Task: estimate the HSE06 hybrid DFT result for Li3Ca2SbO6 [Fddd].
Answer: unit cell volume (96 atoms) 1124 Å³ and volume per atom 11.71 Å³

Task: estimate the DFT (PBEsol) result for HfTa2CN2 [I4mm].
Answer: cell volume V 132.0 Å³ and number of atoms in the cell 12